LaY2Ni (Pnma); r2SCAN; La-5d N(EF) per eV per La atom: 0.70; La-4f N(EF) per eV per La atom: 0.076; Y-4d N(EF) per eV per Y atom: 0.63; Ni-3d N(EF) per eV per Ni atom: 0.17
La3IrPt2Sn3 (P-62m); r2SCAN; La-5d N(EF) per eV per La atom: 0.35; La-4f N(EF) per eV per La atom: 0.052; Ir-5d N(EF) per eV per Ir atom: 0.20; Pt-5d N(EF) per eV per Pt atom: 0.13; Sn-5s N(EF) per eV per Sn atom: 0.009; Sn-5p N(EF) per eV per Sn atom: 0.25
Cu6Si (#166); r2SCAN; Cu-3d N(EF) per eV per Cu atom: 0.10; Si-3p N(EF) per eV per Si atom: 0.45
Cu2MgSbSe4 (#121); r2SCAN+rVV10; Cu-3d N(EF) per eV per Cu atom: 0.31; Sb-5s N(EF) per eV per Sb atom: 0.46; Sb-5p N(EF) per eV per Sb atom: 0.050; Se-4p N(EF) per eV per Se atom: 0.57
AgBa2Ga3Pt4 (#115); r2SCAN; Ba-5d N(EF) per eV per Ba atom: 0.37; Pt-5d N(EF) per eV per Pt atom: 0.28; Ag-4d N(EF) per eV per Ag atom: 0.051; Ga-4s N(EF) per eV per Ga atom: 0.085; Ga-4p N(EF) per eV per Ga atom: 0.49
S3SrTa (#62); r2SCAN; Sr-4d N(EF) per eV per Sr atom: 0.028; Ta-5d N(EF) per eV per Ta atom: 0.65; S-3p N(EF) per eV per S atom: 0.059
Al8Pd3Sr3 (#71); r2SCAN; Sr-4d N(EF) per eV per Sr atom: 0.32; Pd-4d N(EF) per eV per Pd atom: 0.11; Al-3p N(EF) per eV per Al atom: 0.27
CoPt2 (#139); r2SCAN; Co-3d N(EF) per eV per Co atom: 0.90; Pt-5d N(EF) per eV per Pt atom: 0.37
AlPt2Y2 (#71); r2SCAN; Y-4d N(EF) per eV per Y atom: 0.78; Pt-5d N(EF) per eV per Pt atom: 0.18; Al-3p N(EF) per eV per Al atom: 0.61
Hf3Au5 (P4/mmm); r2SCAN; Hf-5d N(EF) per eV per Hf atom: 0.92; Au-5d N(EF) per eV per Au atom: 0.078
GaLa2P3Pt4 (#115); r2SCAN; La-5d N(EF) per eV per La atom: 0.35; La-4f N(EF) per eV per La atom: 0.096; Pt-5d N(EF) per eV per Pt atom: 0.27; Ga-4s N(EF) per eV per Ga atom: 0.094; Ga-4p N(EF) per eV per Ga atom: 0.28; P-3p N(EF) per eV per P atom: 0.29
CaInPt4 (#216); r2SCAN; Ca-3d N(EF) per eV per Ca atom: 0.082; Pt-5d N(EF) per eV per Pt atom: 0.33; In-5s N(EF) per eV per In atom: 0.12; In-5p N(EF) per eV per In atom: 0.15